- rhombohedral ZnIn2Bi [R3m]: r2SCAN+rVV10 absolute value of eQV_zz/h at the bismuth nucleus 148 MHz, highest-frequency Bi NQR line 24.6 MHz
- tetragonal Ba10LaMg [I4/mmm]: HSE06 (remark: doubtful: it relaxed to a cell whose proportions differ from the given one's by over 8%) calculated bandgap energy 0.00 eV